Calculated properties

TlBi2O4Cl [P4/mmm, tetragonal]; r2SCAN; electrons per atom (filled shells, Tl 6s): 0.8; band centre from the valence band top (filled shells, Tl 6s): -5.39 eV; electrons per atom (filled shells, Tl 6p): 0.7; band centre from the valence band top (filled shells, Tl 6p): -3.22 eV; electrons per atom (filled shells, Bi 6s): 1.7; band centre from the valence band top (filled shells, Bi 6s): -8.34 eV
BaLaAu2 [P4/mmm, tetragonal]; r2SCAN; field gradient Vzz (Ba): -6.81 ×10²¹ V/m²; field gradient's asymmetry (Ba): 0.00; quadrupole coupling size (Ba): 38.8 MHz; highest NQR line (Ba): 19.4 MHz; field gradient Vzz (La): 5.96 ×10²¹ V/m²; field gradient's asymmetry (La): 0.00
Ba6GaGe2 [Immm, orthorhombic]; r2SCAN; electrons outside the atoms per formula unit: 0.34
sinoite (Si2ON2), rhodium substitutional on silicon (RhSi); DD-RSH-CAM; transition level above valence band (-1/-2): 5.18 eV; transition level below conduction band (-1/-2): 2.95 eV; transition level above valence band (-2/-3): 6.56 eV; transition level below conduction band (-2/-3): 1.57 eV
SrCdAsI [R-3m]; r2SCAN+rVV10; electrons per atom (filled shells, Cd 4d): 10; band centre from the valence band top (filled shells, Cd 4d): -8.50 eV; electrons per atom (filled shells, As 4s): 1.8; band centre from the valence band top (filled shells, As 4s): -10.23 eV; electrons per atom (filled shells, As 4p): 4.8; band centre from the valence band top (filled shells, As 4p): -1.90 eV
MnPd6Ga5 [Cmmm]; r2SCAN; resistivity times mean free path along worst axis: 10.9 ×10⁻¹⁶ Ω m²; spin polarisation of current: 14 %
Cm2O2S [P-3m1, trigonal]; r2SCAN; energy above hull: 0.0 meV/atom; cohesive energy: 6.50 eV/atom; density: 10.36 g/cm³; net moment: 0.00 μB per formula unit; formation energy with spin-orbit coupling: -3.242 eV/atom
LaIrCuGe2 [I-4m2, tetragonal]; r2SCAN; shear modulus: 40.3 GPa; Young's modulus: 108 GPa; Poisson ratio: 0.34; density: 9.65 g/cm³; hydrostatic bulk modulus: 116 GPa; universal anisotropy index: 1.1